Q: What does r²SCAN+U give for Rb2MnU3O11 (rubidium manganese uranium oxide) in R-3c?
A: The Pugh's ratio B/G is 2.41, the longitudinal sound velocity v_L is 4.76 km/s, the speed of sound (transverse waves) is 2.46 km/s, the v_m is 2.76 km/s, the Debye temperature (Θ_D) is 332 K and the amorphous limit of the lattice thermal conductivity is 0.88 W m-1 K-1.